Simulation summary

formula	symmetry	method	result
yttrium nickel aluminum germanide (YNiAl4Ge2)	R-3m, no. 166	r2SCAN	volume of the conventional unit cell (hexagonal axes, Z = 3) 442.6 Å³; volume per atom 18.44 Å³
YZr4N4	I4/m	PBEsol	volume of the conventional unit cell (Z = 2) 246.2 Å³
zinc indium aluminum telluride (ZnInAlTe4)	I-4, no. 82	HSE06+D3	volume of the conventional unit cell (14 atoms) 429.1 Å³
KSbO3-type Bi3Os3O11	-	PBEsol	volume of the conventional unit cell 809.2 Å³; number of formula units Z 4; volume per atom 11.90 Å³
CuAuSn8	C222	HISS	volume of the conventional unit cell (Z = 2) 486.8 Å³
copper silver aluminum telluride (CuAgAl2Te4)	P1, no. 1	PBEsol	volume of the conventional unit cell 456.8 Å³; number of formula units Z 2
matlockite-type SmOCl	-	r2SCAN	volume of the conventional unit cell 106.7 Å³; number of formula units Z 2
Rh2ZnAuBi8 intermetallic	I4/mmm, no. 139	r2SCAN	volume of the conventional unit cell 641.1 Å³; number of formula units Z 2
Sb2SnSe5	P1	r2SCAN+D3(BJ)	volume of the conventional unit cell (8 atoms) 267.2 Å³
LiCuBi	F-43m	vdW-DF-cx	volume of the conventional unit cell (12 atoms) 252.0 Å³; volume per atom 21.00 Å³
CrRu2ZnN	P4/mmm	AM05	volume of the conventional unit cell 59.78 Å³; number of atoms in the cell 5; volume per atom 11.96 Å³
La(OH)3·H2O	Pmn21, no. 31	r2SCAN+D4	volume of the conventional unit cell (Z = 2) 177.0 Å³